Calculated properties

Au2In3Sr2 (space group C2/m, monoclinic)
functional: DFT (r2SCAN)
strontium 4d density of states at the Fermi energy per eV per strontium atom: 0.56
gold 5d density of states at the Fermi energy per eV per gold atom: 0.099
indium 5s density of states at the Fermi energy per eV per indium atom: 0.068
indium 5p density of states at the Fermi energy per eV per indium atom: 0.56

CuGe4Ni3Y2 (space group P-4m2, tetragonal)
functional: DFT (r2SCAN)
yttrium 4d density of states at the Fermi energy per eV per yttrium atom: 0.48
nickel 3d density of states at the Fermi energy per eV per nickel atom: 0.43
copper 3d density of states at the Fermi energy per eV per copper atom: 0.12
germanium 4s density of states at the Fermi energy per eV per germanium atom: 0.037
germanium 4p density of states at the Fermi energy per eV per germanium atom: 0.27